Calculated properties

At the crystal optics for second-harmonic generation (r²SCAN+rVV10's bands, shifted to HSE06's gap) level, Ga19P7Se13 (Cm) (wavelength: 2090) shows a birefringence at 2090 nm of 0.097 and a minimum phase-matchable second-harmonic wavelength λSH of 1067 nm.